compound  symmetry  functional  remark  formation energy [eV/atom]  measured
tetragonal Sc8Ru2ZnHg  I4/mmm  r2SCAN meta-GGA  doubtful: it includes the strain energy of another functional's geometry  -0.37  -
Ga2B2P3Sb  P3m1  RPA@r²SCAN  -  -0.05  -
orthorhombic TlCuHfS3  Cmcm  HSE06 hybrid DFT  -  -1.14  -
monoclinic Tl3Sr2NpS6  C2/m  r²SCAN+rVV10  -  -1.45  -
V4Ga2CN  P-3m1  LAK  doubtful: it includes the strain energy of another functional's geometry  -0.67  -
TbCmV2O8  I-4m2  r2SCAN meta-GGA  -  -3.24  -
Sr2ZrN2  R-3m  vdW-DF3-opt2  -  -1.17  -
cubic ScPtAs  F-43m  MACE-MPA-0 (machine-learned potential)  -  -1.07  -
hexagonal BaGaSn  P-6m2  r2SCAN meta-GGA  -  -0.65  -
tetragonal Mg4CuZn  I422  PET-MAD-S 1.6 (machine-learned potential)  -  -0.11  -
orthorhombic SrV3O6  Immm  r2SCAN meta-GGA  -  -2.69  -
AgAlTe2  I-42d  r²SCANh  -  -0.49  -
monoclinic zinc tungstate (ZnWO4)  P2/c  optB88-vdW  -  -2.18  formation enthalpy -1230.9 kJ/mol (monoclinic, 298 K)
CdIBr2  P-1  r²SCAN+rVV10  -  -0.73  -
tetragonal Hf3Si2  P4/mbm  HSE06, corrected for spin-orbit coupling  -  -0.86  -
tetragonal ordered RhIn0.2Al0.8  P4/mmm  r²SCAN+SOC  -  -1.03  -
trigonal Ta4Si2CN  P-3m1  DFT-LDA  -  -0.71  -
rhombohedral cesium lead fluoride  -  r²SCAN+rVV10  -  -2.74  -
cubic PbMoF6  Fm-3m  DFT-LDA  -  -2.56  -
monoclinic RbNa2In3Br6  C2/m  r²SCAN+rVV10  -  -1.25  -
orthorhombic Nb3Si  Pmmn  AM05  -  -0.26  -
TiMnB  P-62m  r2SCAN meta-GGA  -  -0.58  -
tetragonal K3Mo2O7  I4/mmm  r²SCAN+rVV10  -  -2.24  -
trigonal ScGaTe2Se  P-3  r²SCAN+rVV10  -  -1.04  -